Computed values

C2 Ta1 Zr1 in P4/mmm / PET-MAD-S 1.6 (machine-learned potential) / volume of the conventional unit cell (Z = 1) 48.08 Å³
NaFeF3 in Pnma / r2SCAN / volume of the conventional unit cell 240.6 Å³ / number of atoms in the cell 20
GaV4S8 in F-43m / LAK / volume of the conventional unit cell 950.6 Å³ / number of formula units Z 4 / volume per atom 18.28 Å³
NaSr2BiO in P4/mmm / r2SCAN+rVV10 / volume of the conventional unit cell 124.7 Å³ / number of atoms in the cell 5
KAlTe2 in I4/mcm / r2SCAN+rVV10 / volume of the conventional unit cell (16 atoms) 507.5 Å³
Al1 Ba2 Ga1 Pb2 Zn4 in Amm2 / r2SCAN+rVV10 / volume of the conventional unit cell 486.5 Å³ / number of formula units Z 2 / volume per atom 24.33 Å³
BiV3O9 in C2/m / r2SCAN+rVV10 / volume of the conventional unit cell (52 atoms) 653.1 Å³
Al1 Bi3 O11 Sb2 in Pc / r2SCAN / volume of the conventional unit cell (Z = 4) 848.0 Å³ / volume per atom 12.47 Å³
C1 Ru2 in Pnnm / PBEsol / volume of the conventional unit cell (6 atoms) 66.88 Å³
Hf6 Ir1 Sb2 in P-62m / r2SCAN / volume of the conventional unit cell 189.6 Å³ / number of formula units Z 1
Mg2 Pb1 Se1 Te3 Zn1 in Amm2 / HSE06 / volume of the conventional unit cell (16 atoms) 430.7 Å³ / volume per atom 26.92 Å³
Co1 F6 Mn1 in P4/mmm / r2SCAN+U / volume of the conventional unit cell 111.5 Å³ / number of formula units Z 1
Ge2 Y1 in P6/mmm / PBEsol / volume of the conventional unit cell (Z = 1) 62.79 Å³
As2 Bi1 Mg6 Sb1 in Fmm2 / PET-MAD-S 1.6 (machine-learned potential) / volume of the conventional unit cell 1068 Å³ / number of atoms in the cell 40
F2 N2 O6 Ti1 in P-3 / r2SCAN+D3(BJ) / volume of the conventional unit cell (Z = 1) 121.3 Å³
K1 Nb2 O6 Rb1 in P4/mmm / SevenNet-l3i5 (machine-learned potential) / volume of the conventional unit cell (10 atoms) 135.5 Å³
MoPd7 in P-6m2 / MS-B86bl / volume of the conventional unit cell (Z = 1) 117.9 Å³
Au1 Co1 La2 in R-3m / r2SCAN / volume of the conventional unit cell (hexagonal axes, Z = 3) 315.6 Å³
Cu3 O5 V1 in P2/m / r2SCAN+U / volume of the conventional unit cell 188.3 Å³ / number of atoms in the cell 18
Ga1 Lu3 N4 in Pm-3m / PBEsol / volume of the conventional unit cell (8 atoms) 98.93 Å³ / volume per atom 12.37 Å³
CsMnI<sub>3</sub> (cesium manganese iodide) in P6<sub>3</sub>/mmc / r2SCAN / volume of the conventional unit cell 412.7 Å³ / number of atoms in the cell 10
Al1 V5 in Cmmm / SevenNet-l3i5 (machine-learned potential) / volume of the conventional unit cell 165.0 Å³ / number of atoms in the cell 12
Ge1 Mn1 Mo1 in Pnma / PBEsol / volume of the conventional unit cell (12 atoms) 163.6 Å³ / volume per atom 13.63 Å³
ordered Al<sub>0.5</sub>Ga<sub>1.5</sub>Se<sub>3</sub> in P1 / PBEsol+D3(BJ) / volume of the conventional unit cell (10 atoms) 233.7 Å³